At the r2SCAN+U level, O₅Ti₂V (Cc) shows a cell volume V of 341.4 Å³ and a number of atoms in the cell of 32.
According to rigid-ion Morse (force field), MgZnSi2O6 (C2/c) has a volume of the unit cell of 444.2 Å³ and a number of formula units Z of 4.
At the r2SCAN level, B₄Rh₅Sr₂ (Fmmm) shows a unit cell volume (44 atoms) of 627.4 Å³ and a volume per atom of 14.26 Å³.
According to PBE, CuAu-ordered GaAlAs2 (P-4m2) has a unit cell volume of 95.12 Å³ and a number of atoms in the cell of 4.
At the r2SCAN level, Cl₆GeRbSc (P312) shows a unit cell volume (9 atoms) of 283.9 Å³.
According to AM05, AgGa₂In (C2/m) has a volume of the conventional unit cell (8 atoms) of 154.0 Å³.
At the PET-OMat-S (machine-learned potential) level, HfSc3Ru6Ni2 (R3m) shows a unit cell volume (hexagonal axes) of 564.8 Å³ and a number of atoms in the cell of 36.
At the PBE0-1/3+SOC level, BaF₈Ra₃ (Pm3̄m) shows a unit-cell volume of 253.9 Å³, a number of atoms in the cell of 12 and a volume per atom of 21.16 Å³.
At the r2SCAN level, Cs₆SSeTe₂ (P3) shows a unit-cell volume of 478.5 Å³, a number of atoms in the cell of 10 and a volume per atom of 47.85 Å³.
At the r2SCAN level, krutaite (CuSe₂) shows a unit cell volume of 230.6 Å³ and a number of atoms in the cell of 12.
At the PBE level, HfTaFe4 (P63mc) shows a unit-cell volume (Z = 2) of 164.6 Å³ and a volume per atom of 13.71 Å³.
According to rev-vdW-DF2, ordered Pd₄Te₀.₅S₀.₅ (P4̄) has a unit cell volume (10 atoms) of 160.1 Å³.